At the GGA-PBEsol level, Pb4CdSe2Te3 [Cm] shows a conventional cell volume (Z = 2) of 600.6 Å³.
According to GGA-PBEsol, La2PdO2 [I4/mmm] has a conventional cell volume of 198.8 Å³ and a number of atoms in the cell of 10.
According to GGA-PBEsol, Zr2NbN3 [P-3m1] has a conventional cell volume of 68.01 Å³ and a number of formula units Z of 1.
According to PBEsol0, LiFeF6 [R-3] has a conventional cell volume (hexagonal axes) of 279.5 Å³, a number of formula units Z of 3 and a volume per atom of 11.64 Å³.
At the HSE level, GeSi15 [P1] shows a conventional cell volume of 648.6 Å³, a number of formula units Z of 2 and a volume per atom of 20.27 Å³.
At the MACE-MPA-0 (machine-learned potential) level, RbMoTeO6 [P312] shows a conventional cell volume of 162.8 Å³ and a number of atoms in the cell of 9.
According to r²SCAN, CaZnTi2O6 [R3] has a conventional cell volume (hexagonal axes) of 334.2 Å³ and a number of atoms in the cell of 30.
According to r²SCAN, NbCo7 [Fm-3m] has a conventional cell volume (32 atoms) of 369.0 Å³.
According to DFT-LDA, BaSrO8 [C2] has a conventional cell volume of 244.1 Å³ and a number of formula units Z of 2.
At the GGA-PBE level, YMn2Co2 [I4/mmm] shows a conventional cell volume (Z = 2) of 152.5 Å³ and a volume per atom of 15.25 Å³.
According to r2SCAN+rVV10, AgCuPtS2 [I4/mmm] has a conventional cell volume (20 atoms) of 349.4 Å³ and a volume per atom of 17.47 Å³.
According to MACE-MPA-0 (machine-learned potential), ZrGeO4 [P2/c] has a conventional cell volume of 153.5 Å³ and a number of atoms in the cell of 12.